Calculated properties

Formula, Symmetry, Functional, Result
Sn6TlCo2La3, "Cmmm, No. 65", r²SCAN+rVV10, unit-cell volume (24 atoms) 588.5 Å³
Tl3Cd2I7, Pbam, r²SCAN+rVV10, unit-cell volume 910.3 Å³; number of formula units Z 2; volume per atom 37.93 Å³
Ga6Co5Fe, "Immm, No. 71", PBEsol, unit-cell volume 274.8 Å³; number of atoms in the cell 24; volume per atom 11.45 Å³
Sr2Os4GeP3, Amm2, CHGNet 0.3.0 (machine-learned potential), unit-cell volume 388.7 Å³; number of formula units Z 2
ZnMg3Cd2Se6, "P1, No. 1", r2SCAN, unit-cell volume (12 atoms) 317.5 Å³
AlGa4N4As, "Imm2, No. 44", r²SCAN+SOC, unit-cell volume 259.8 Å³; number of formula units Z 2; volume per atom 12.99 Å³
NiB32As32, P-43m, r²SCANh, unit-cell volume 878.1 Å³; number of formula units Z 1; volume per atom 13.51 Å³
LaInO3, P63/mmc, MACE-MPA-0 (machine-learned potential), unit-cell volume 161.0 Å³; number of formula units Z 2
Sn3Ba4O10, "Cmce, No. 64", r2SCAN, unit-cell volume (Z = 4) 1112 Å³; volume per atom 16.35 Å³
Cs2La2OSe3, P3m1, SevenNet-l3i5 (machine-learned potential), unit-cell volume 256.7 Å³; number of atoms in the cell 8
C8H12CdN8O4, "P21/c, No. 14", r²SCAN+rVV10, unit-cell volume 628.3 Å³; number of atoms in the cell 66
Cu3PTe4, "Pmn21, No. 31", r²SCAN+rVV10, unit-cell volume 401.9 Å³; number of formula units Z 2
PbSn2Ca3S6, "C2/m, No. 12", r2SCAN, unit-cell volume 582.6 Å³; number of atoms in the cell 24
distrontium silicide, "Pnma, No. 62", PET-OMAD-S (machine-learned potential), unit-cell volume 383.1 Å³; number of formula units Z 4
GaAg3Sr, "I4mm, No. 107", PET-OMat-S (machine-learned potential), unit-cell volume 234.0 Å³; number of formula units Z 2
Ir12V3Sc, "Im-3m, No. 229", r2SCAN, unit-cell volume (Z = 2) 454.3 Å³
MoVC2, "R3m, No. 160", HSE12s, unit-cell volume (hexagonal axes) 112.4 Å³; number of formula units Z 3; volume per atom 9.370 Å³
TaSbO5, I4mm, PBEsol+U, unit-cell volume (14 atoms) 263.1 Å³; volume per atom 18.79 Å³
RuMg4Y9, "P63/mmc, No. 194", r2SCAN, unit-cell volume (28 atoms) 799.4 Å³; volume per atom 28.55 Å³
ZnAgF4, "P21/c, No. 14", r2SCAN, unit-cell volume 154.4 Å³; number of formula units Z 2
HfZrVN3, P-6m2, r2SCAN, unit-cell volume (12 atoms) 129.1 Å³
MoIn3O7, "P21, No. 4", r²SCAN+U, unit-cell volume (Z = 2) 266.9 Å³
SrMg4, I4/mmm, r2SCAN, unit-cell volume (10 atoms) 298.4 Å³; volume per atom 29.84 Å³
zirconium molybdate, "C2/m, No. 12", PET-MAD-S 1.6+D3(BJ) (machine-learned potential), unit-cell volume 321.7 Å³; number of formula units Z 2
lutetium arsenate, "Cmcm, No. 63", r2SCAN, unit-cell volume (24 atoms) 338.9 Å³; volume per atom 14.12 Å³
HfCu2Te2S, "C2/m, No. 12", r2SCAN, unit-cell volume (Z = 4) 557.0 Å³
KRb3Te4, "P-6m2, No. 187", r2SCAN, unit-cell volume 376.6 Å³; number of formula units Z 1
WTeMoO9, "P3m1, No. 156", PBEsol, unit-cell volume (Z = 1) 163.3 Å³
Zn9O9HF, "P21, No. 4", HSE06+D3, unit-cell volume 454.4 Å³; number of atoms in the cell 40
Mg2TiO4, P4122, r2SCAN, unit-cell volume (28 atoms) 300.2 Å³
Al4AuPt5Ca2, "Cmmm, No. 65", HSE06, unit-cell volume 430.1 Å³; number of formula units Z 2
K3NaFeCl6, C2/m, r²SCAN+U+rVV10, unit-cell volume 1758 Å³; number of formula units Z 4